Rb4ThMo4O16 (C2/c), Y_{Th} center
functional: r2SCAN with HSE06 band edges
0–0 transition energy for electron capture starting from charge state 0: 3.71 eV
relaxation energy for electron capture in charge state 0: 1.36 eV
mean phonon energy ħω for electron capture at q = 0: 52 meV
classical activation energy for non-radiative electron capture by a centre of charge 0: 1.02 eV
emission peak energy for radiative electron capture in charge state 0: 2.35 eV
emission FWHM at 300 K for electron capture in charge state 0: 0.72 eV

HfVS2Te2 (P-6m2)
functional: LDA (VWN)
near-Fermi-level density of states (DOS, window half-width ≈ 0.2 eV): 0.565 states/eV per atom
spin polarization P close to the Fermi level: 9.38 %
largest local magnetic moment (spin contribution): 0.715 μ_B

Rb2Au3 (Immm)
functional: r2SCAN
maximum ρλ over the transport axes: 77.5 ×10⁻¹⁶ Ω m²

delafossite CuAlO2 (R-3m), holes
functional: r2SCAN + spin-orbit coupling
S at carrier concentration 1e+18 cm⁻³ and T = 600 K: 877 μV K⁻¹
S at carrier concentration 1e+19 cm⁻³ and T = 600 K: 679 μV K⁻¹
S at carrier concentration 1e+20 cm⁻³ and T = 600 K: 480 μV K⁻¹
S at carrier concentration 1e+21 cm⁻³ and T = 600 K: 281 μV K⁻¹

FeP3O9 (P-1)
functional: r2SCAN+U shifted to the HSE06 gap
long-wavelength refractive index: 1.69
ε_inf: 2.84
index of refraction n for 589 nm light: 1.72
zero-frequency electronic birefringence Δn(0): 0.079
birefringence at 589 nm: 0.097
Abbe number: 27

Ca2CuAl7 (P4mm)
functional: PBEsol
min. optical phonon freq. at Γ (imag. as negative): 95.76 cm⁻¹
ρ_ab (phonon-limited, 300 K): 9.155 uOhm cm
c-axis resistivity due to electron-phonon scattering at 300 K: 84.31 uOhm cm
electron-phonon coupling constant λ: 0.239
electronic mean free path at T = 300 K: 18.25 nm

Zr2InGa2 (P4/mbm)
functional: r2SCAN
D(E_F): 0.33 per eV per atom

EuHg (Pm-3m)
functional: r2SCAN
E_form: -0.6 eV/atom

CrWO4 (Cmmm)
functional: r2SCAN+U
computed min. direct gap: 1.14 eV

Zr4Rh5Ir (C2/m)
functional: r2SCAN
bulk modulus B: 198 GPa

montroydite (HgO) (Pnma)
functional: r2SCAN+rVV10
energy above the convex hull: 0.0 meV/atom
atomisation energy per atom: 2.24 eV/atom
ρ: 11.23 g/cm³
formation energy with SOC: -0.448 eV/atom
experimental value: cohesive energy 2.0619 eV per atom (rhombic, 0 K), density 11.14 g/cm³ (298 K), formation enthalpy -91 kJ/mol, or -0.472 eV/atom (red, orthorhombic)

Ca3SiO5 (P6_3mc), electrons
functional: r2SCAN + spin-orbit coupling
S at carrier concentration 1e+18 cm⁻³ and T = 900 K: -548 μV K⁻¹
S at carrier concentration 1e+19 cm⁻³ and T = 900 K: -352 μV K⁻¹
S at carrier concentration 1e+20 cm⁻³ and T = 900 K: -168 μV K⁻¹